Calculated properties

In4BPAs4 (Imm2) / DFT-PBEsol / unit cell volume (Z = 2) 485.0 Å³
Tl2SiSe3 (P-1) / HSEsol / unit cell volume (Z = 2) 340.7 Å³
Cd4PI5 (Pmm2) / r2SCAN+rVV10 / unit cell volume 368.4 Å³ / number of formula units Z 1
Ti₃MoCuNi (I4/mmm) / HSE12s / unit cell volume 348.5 Å³ / number of atoms in the cell 24 / volume per atom 14.52 Å³
SrCaZnF₆ (Cmcm) / DFT-r2SCAN / unit cell volume 505.4 Å³ / number of formula units Z 4
LiInSi₂N₄ (Pc) / DFT-r2SCAN / unit cell volume (Z = 2) 173.6 Å³
hcp Cu (P63/mmc) / EAM (force field) / unit cell volume (2 atoms) 23.95 Å³
Ca₂CdO₃ (Immm) / MACE-MPA-0 (machine-learned potential) / unit cell volume 166.5 Å³ / number of atoms in the cell 12
CoSnO₃ (cobalt metastannate) (R3̄) / rigid-ion Morse (force field) / unit cell volume (hexagonal axes, Z = 6) 344.7 Å³
LiAl₂Te₃I (Cm) / r2SCAN+rVV10 / unit cell volume 452.8 Å³ / number of formula units Z 2
SnHg₂ZnTe₄ (Pmm2) / MACE-MPA-0 (machine-learned potential) / unit cell volume (8 atoms) 301.8 Å³
Pb2SnO4 (Pnma) / DFT-r2SCAN / unit cell volume (28 atoms) 515.0 Å³ / volume per atom 18.39 Å³
BaCaSi (Pnma) / r2SCAN+rVV10 / unit cell volume (Z = 4) 391.2 Å³
La₃WN₅ (I4/mcm) / r2SCAN+rVV10 / unit cell volume (36 atoms) 563.0 Å³
Ir2Rh (P-3m1) / DFT-r2SCAN / unit cell volume 42.12 Å³ / number of atoms in the cell 3 / volume per atom 14.04 Å³
Ba₂CoAuN (P4/mmm) / r2SCAN+rVV10 / unit cell volume 114.8 Å³ / number of formula units Z 1 / volume per atom 22.96 Å³
AlPS₄ (aluminum thiophosphate) (C2/m) / r2SCAN+D3(BJ) / unit cell volume 485.7 Å³ / number of atoms in the cell 24
Co₂SbAsO₂ (P2₁) / DFT-PBEsol / unit cell volume 147.3 Å³ / number of formula units Z 2
K3NaSn3Se8 (P4/nbm) / rVV10 / unit cell volume 926.7 Å³ / number of atoms in the cell 30
MoNi9Sn2 (P4/mmm) / DFT-r2SCAN / unit cell volume (Z = 1) 146.9 Å³
Na₂BaVS₄ (P4̄2₁c) / DFT-r2SCAN / unit cell volume 378.2 Å³ / number of atoms in the cell 16 / volume per atom 23.64 Å³
InBNSb (R3m) / SCAN / unit cell volume (hexagonal axes, 12 atoms) 207.1 Å³
Nb₃Sb (Pm3̄n) / CHGNet 0.3.0 (machine-learned potential) / unit cell volume 151.1 Å³ / number of atoms in the cell 8 / volume per atom 18.89 Å³
TiSiO₄ (titanium orthosilicate) (P2) / rigid-ion Morse (force field) / unit cell volume 292.7 Å³ / number of formula units Z 3